DFT results

ordered CdZnSn0.5Ge0.5O4 (Pmm2, no. 25) / GGA-PBE / unit cell volume (14 atoms) 178.1 Å³
SrSn3Te4 (Pm-3m, no. 221) / GGA-PBEsol / unit cell volume (Z = 1) 269.0 Å³
SrGaSiH (P3m1, no. 156) / r2SCAN+D3(BJ) / unit cell volume (4 atoms) 73.96 Å³
Hf2Zr3CSb3 (P63/mcm, no. 193) / r²SCAN / unit cell volume 353.3 Å³ / number of atoms in the cell 18
MgPtGe (P-62m, no. 189) / r²SCAN / unit cell volume 150.9 Å³ / number of atoms in the cell 9
Hf3O5 (P-1, no. 2) / r²SCAN / unit cell volume (80 atoms) 972.0 Å³ / volume per atom 12.15 Å³
W6RuCo (Pm-3, no. 200) / optB86b-vdW / unit cell volume (Z = 1) 119.6 Å³
Ag2HgSnS4 (I-42m, no. 121) / r2SCAN+D3(BJ) / unit cell volume 388.7 Å³ / number of formula units Z 2 / volume per atom 24.30 Å³
Sc2Ir4SnGe (P4/nmm, no. 129) / r²SCAN / unit cell volume 253.2 Å³ / number of formula units Z 2
Sn4Se5Te3 (Cm, no. 8) / PBE+D3(BJ) / unit cell volume 689.7 Å³ / number of formula units Z 2
LaHfNi (P4/nmm, no. 129) / HSE / unit cell volume 137.9 Å³ / number of formula units Z 2
silver antimony telluride (R-3m, no. 166) / PET-OMAD-S (machine-learned potential) / unit cell volume (hexagonal axes) 323.7 Å³ / number of atoms in the cell 12
Lu2MnS4 thiospinel / GGA-PBEsol / unit cell volume (Z = 8) 1241 Å³
KSmTe2 (R-3m, no. 166) / MACE-MPA-0 (machine-learned potential) / unit cell volume (hexagonal axes) 451.8 Å³ / number of atoms in the cell 12
KZrF5 (Immm) / r²SCAN / unit cell volume 283.2 Å³ / number of atoms in the cell 14 / volume per atom 20.23 Å³
Cd3ZnSe4 (I-42m, no. 121) / LDA / unit cell volume 413.2 Å³ / number of formula units Z 2 / volume per atom 25.83 Å³
CuV3N2 (P-6m2) / r²SCAN / unit cell volume (6 atoms) 60.66 Å³
Al5Si5C4N6 (P3m1, no. 156) / r²SCAN / unit cell volume (20 atoms) 205.4 Å³ / volume per atom 10.27 Å³
Eu3NbO6 (P21/c) / r²SCAN / unit cell volume 286.0 Å³ / number of atoms in the cell 20
Ni4Ga3Ge (R3) / GGA-PBE / unit cell volume (hexagonal axes) 307.0 Å³ / number of atoms in the cell 24
LiHf2N3 (Cmcm) / r2SCANh / unit cell volume (24 atoms) 321.8 Å³
Na3CeY2S6 (C2/m) / r²SCAN / unit cell volume (24 atoms) 561.8 Å³
B1 potassium chloride / AM05 / unit cell volume (8 atoms) 256.3 Å³
NaAgTe (P4/nmm, no. 129) / HSE / unit cell volume 155.0 Å³ / number of formula units Z 2 / volume per atom 25.84 Å³
SrMg9Pd3 (C2/m) / r²SCAN / unit cell volume (26 atoms) 538.5 Å³
InS2 (C2/m) / LDA / unit cell volume (Z = 4) 258.3 Å³
iridium monoboride (P-6m2, no. 187) / LDA / unit cell volume 20.86 Å³ / number of atoms in the cell 2
ScZr2Ga2 (P4/mbm, no. 127) / GGA-PBEsol / unit cell volume 194.4 Å³ / number of formula units Z 2
KBaBiO4 (I4mm, no. 107) / r2SCAN+rVV10 / unit cell volume (14 atoms) 237.0 Å³
cobalt(II) selenide (P63/mmc, no. 194) / GGA-PBEsol / unit cell volume (Z = 2) 55.67 Å³
CaCd2S3 (C2/m, no. 12) / PET-OMat-S (machine-learned potential) / unit cell volume (24 atoms) 520.9 Å³
CaPtSn2O6 (Cmmm, no. 65) / HSE / unit cell volume 252.2 Å³ / number of formula units Z 2